Simulation summary

With r²SCAN, we obtain for CuZnSe2 (space group P3m1) a ρ_calc of 5.57 g/cm3, an E_compound − E_competing phases of 20 meV/atom, an E_coh of 3.11 eV per atom and a total density of states (TDOS) at E_F of 0.42 per eV per atom.
With r²SCAN, we obtain for F7InSr2 (space group P2_1/c, monoclinic) (at 300 K) a lattice thermal conductivity κ_L of an individual 100 nm crystallite along the a axis of 1.5 W/(m K), a b-axis lattice thermal conductivity of a single 100 nm grain of 1.4 W/(m K) and a phonon thermal conductivity in the c direction inside one 100 nm grain of 1.5 W/(m K).
With r²SCAN, we obtain for CaFeN4Ta2 (space group Cmcm, orthorhombic) a ρλ product along the least favorable axis of 176 ×10⁻¹⁶ Ω m².
With r²SCAN, we obtain for O6RhScSr3 (space group R-3c, rhombohedral) a phonon free energy F_ph(50 K) of 57 meV/atom, a phonon free energy F_ph(100 K) of 56 meV/atom, a phonon free energy F_ph(200 K) of 46 meV/atom, a phonon free energy F_ph(298 K) of 27 meV/atom, a phonon free energy F_ph(600 K) of -66 meV/atom and a phonon free energy F_ph(1000 K) of -247 meV/atom.
Calculations on BNi2O6V (space group Pnma, orthorhombic) with HSE06 yield a theoretical smallest direct band-gap energy E_g,dir of 3.00 eV.
Calculations on AlNbO6Sr2 (space group Fm-3m, cubic) (+1.6% uniaxial strain along [110]) with HSE06 yield a theoretical E_g of 4.44 eV.
Experiment gives IrSe2 (Pnma) an optical gap of 1.0 eV (orthorhombic, polycrystal, p-type, approximate value). Calculations on IrSe2 (space group Pnma, orthorhombic) with HSEsol yield a theoretical E_g of 0.80 eV.
With r²SCAN, we obtain for Al2Si2Y3 (space group Immm, orthorhombic) a d ln M/d ln V of -2.50 and a bulk modulus of 80.9 GPa.